Formula	Space group	Theory	Remark	Bulk over shear modulus	Longitudinal sound speed [km/s]	Transverse sound speed [km/s]	Mean sound speed [km/s]	Debye temperature [K]	Minimum lattice thermal conductivity [W/(m K)]
GaPSe2S2	#5	r2SCAN+rVV10	-	1.53	3.75	2.22	2.45	253	0.55
barium iodate	#15	r²SCAN	-	1.55	3.16	1.86	2.06	231	0.54
Ti3VS6	#163	r²SCAN	-	1.28	6.54	4.05	4.46	510	1.2
ScHfCuGa	#216	r²SCAN	metallic, and in good metals electrons carry most of the heat	2.54	4.51	2.29	2.57	294	0.75
Ta4C2N	R-3m	r²SCAN	metallic, and in good metals electrons carry most of the heat	1.76	5.92	3.37	3.74	484	1.3
Mg4In2Ga3	C2/m	r²SCAN	metallic, and in good metals electrons carry most of the heat	4.02	3.73	1.61	1.82	198	0.52
KInP	C2/m	r2SCAN+rVV10	-	3.08	3.61	1.72	1.93	188	0.42
ZrSiSb	#129	r²SCAN	metallic, and in good metals electrons carry most of the heat	1.28	5.92	3.67	4.04	441	0.99
Y2Ga3Si2	#12	r²SCAN	metallic, and in good metals electrons carry most of the heat	1.41	5.39	3.25	3.60	400	0.92
chalcopyrite InAlAs2	I-42d	r2SCAN+rVV10	-	1.90	4.93	2.74	3.05	310	0.67
ZnGa3As4	I-42m	r²SCAN	metallic, and in good metals electrons carry most of the heat	2.35	4.55	2.37	2.65	279	0.65
Ti4NiN2	#63	r²SCAN	metallic, and in good metals electrons carry most of the heat	1.65	8.37	4.84	5.37	703	1.9
Sc2TiCu	P4/mmm	r²SCAN	metallic, and in good metals electrons carry most of the heat	2.46	5.18	2.66	2.98	331	0.82
Y2RuIr	Fm-3m	r²SCAN	metallic, and in good metals electrons carry most of the heat	2.22	4.60	2.44	2.73	301	0.72
Sc4SiN3	#194	r²SCAN	metallic, and in good metals electrons carry most of the heat	1.32	9.17	5.63	6.22	783	2.0
Rb3BiSe3	#198	r2SCAN+rVV10	-	1.83	2.34	1.31	1.46	131	0.25
InTeSe	P21/c	r2SCAN+rVV10	-	1.52	2.58	1.52	1.69	161	0.32
LaBiIn2Se4	#10	r2SCAN+rVV10	-	2.02	3.24	1.77	1.97	189	0.39
osmium tetrabromide	#61	r2SCAN+rVV10	-	1.56	2.28	1.34	1.49	146	0.30
SrNiGa2	#63	r²SCAN	metallic, and in good metals electrons carry most of the heat	1.80	4.30	2.43	2.70	296	0.69
ZrGaAl6	#65	r²SCAN	metallic, and in good metals electrons carry most of the heat	1.86	6.33	3.55	3.95	457	1.1
CeAuIn	#189	r²SCAN	metallic, and in good metals electrons carry most of the heat	2.27	3.51	1.85	2.07	211	0.47
Ca6ZnIn	I4/mmm	r²SCAN	metallic, and in good metals electrons carry most of the heat	1.46	4.27	2.56	2.83	258	0.49
K2LiInMo3O12	P21	r²SCAN	-	1.88	4.34	2.42	2.70	314	0.78